| Compound | Space group | Theory | g(EF) [per eV per atom] |
|---|---|---|---|
| AuGe3Te4 | Amm2 | r2SCAN+rVV10 | 0.32 |
| In2Pt9Sc | P4/mmm | r²SCAN | 0.72 |
| GeAs | R-3m | r2SCAN+rVV10 | 0.044 |
| Ir6FeCr | P-6m2 | r²SCAN | 0.81 |
| Nb6VSn | Cmmm | r²SCAN | 0.84 |
| CoPt3 | P-6m2 | r²SCAN | 0.99 |
| AgGa2Al9 | P4/mmm | r²SCAN | 0.41 |
| Cu9YCa2 | P6_3/mmc | r²SCAN | 0.45 |
| AuPd6Sb | P-6m2 | r²SCAN | 0.48 |
| In8PdMg2 | P4/mmm | r²SCAN | 0.38 |
| Ta5P3 | Pnma | r²SCAN | 0.47 |
| Sn3Zn2Ba3 | Cmcm | r²SCAN | 0.51 |
| In4TiMg2 | I4/mmm | r²SCAN | 0.28 |
| PdRuHf2 | Fm-3m | r²SCAN | 0.71 |
| PdIrMgY | F-43m | r²SCAN | 0.26 |
| Cu4Ni15Ge | P4/mmm | r²SCAN | 0.74 |